Calculated properties

formula  space group  method  result
Ta9Co2S6  P-62m  r2SCAN meta-GGA  field gradient Vzz (Co) 4.47 ×10²¹ V/m²; field gradient's asymmetry (Co) 0.00; quadrupole coupling size (Co) 45.4 MHz; highest NQR line (Co) 9.74 MHz
SrAg2GeTe4  I222  r2SCAN+rVV10  field gradient Vzz (Ge) 1.55 ×10²¹ V/m²; field gradient's asymmetry (Ge) 0.49; quadrupole coupling size (Ge) 7.34 MHz; highest NQR line (Ge) 1.20 MHz; field gradient Vzz (Te) 44.9 ×10²¹ V/m²; field gradient's asymmetry (Te) 0.67
Sn3Mg4Ba  P4/mmm  r2SCAN meta-GGA  field gradient Vzz (Ba) 4.87 ×10²¹ V/m²; field gradient's asymmetry (Ba) 0.00; quadrupole coupling size (Ba) 27.8 MHz; highest NQR line (Ba) 13.9 MHz; field gradient Vzz (Mg) 0.25 ×10²¹ V/m²; field gradient's asymmetry (Mg) 0.09
Y2Pd2Sn  Cmmm  r2SCAN meta-GGA  field gradient Vzz (Sn) 16.9 ×10²¹ V/m²; field gradient's asymmetry (Sn) 0.25
Cu3Mg  P63/mmc  r2SCAN meta-GGA  field gradient Vzz (Mg) 0.07 ×10²¹ V/m²; field gradient's asymmetry (Mg) 0.00; quadrupole coupling size (Mg) 0.330 MHz; highest NQR line (Mg) 0.099 MHz; field gradient Vzz (Cu) 1.09 ×10²¹ V/m²; field gradient's asymmetry (Cu) 0.38
PdCu2AgCl6  P-1  r2SCAN+U+rVV10  field gradient Vzz (Ag) -1.90 ×10²¹ V/m²; field gradient's asymmetry (Ag) 0.62; field gradient Vzz (Cu) 7.49 ×10²¹ V/m²; field gradient's asymmetry (Cu) 0.06; quadrupole coupling size (Cu) 39.8 MHz; highest NQR line (Cu) 19.9 MHz
D022 hafnium trialuminide  -  r2SCAN meta-GGA  field gradient Vzz (Hf) -11.5 ×10²¹ V/m²; field gradient's asymmetry (Hf) 0.00; quadrupole coupling size (Hf) 938 MHz; highest NQR line (Hf) 201 MHz
V4GeC2As  P-6m2  r2SCAN meta-GGA  field gradient Vzz (As) -10.6 ×10²¹ V/m²; field gradient's asymmetry (As) 0.00; quadrupole coupling size (As) 79.6 MHz; highest NQR line (As) 39.8 MHz
iron aluminate  I41/amd  r2SCAN+U  field gradient Vzz (Fe) 19.7 ×10²¹ V/m²; field gradient's asymmetry (Fe) 0.00; field gradient Vzz (Al) -1.09 ×10²¹ V/m²; field gradient's asymmetry (Al) 0.48; quadrupole coupling size (Al) 3.88 MHz; highest NQR line (Al) 1.12 MHz
GaPtMgCa  Cmc21  r2SCAN meta-GGA  field gradient Vzz (Ca) 3.09 ×10²¹ V/m²; field gradient's asymmetry (Ca) 0.96; quadrupole coupling size (Ca) 3.05 MHz; highest NQR line (Ca) 0.589 MHz; field gradient Vzz (Mg) 1.57 ×10²¹ V/m²; field gradient's asymmetry (Mg) 0.20
In2Ag3SbSe6  P-3m1  r2SCAN meta-GGA  field gradient Vzz (In) 0.17 ×10²¹ V/m²; field gradient's asymmetry (In) 0.00; quadrupole coupling size (In) 3.12 MHz; highest NQR line (In) 0.520 MHz; field gradient Vzz (Sb) 3.30 ×10²¹ V/m²; field gradient's asymmetry (Sb) 0.00
Ga4Ir3CoCa2  P-4m2  r2SCAN meta-GGA  field gradient Vzz (Ca) 0.96 ×10²¹ V/m²; field gradient's asymmetry (Ca) 0.78; quadrupole coupling size (Ca) 0.949 MHz; highest NQR line (Ca) 0.190 MHz; field gradient Vzz (Co) 10.2 ×10²¹ V/m²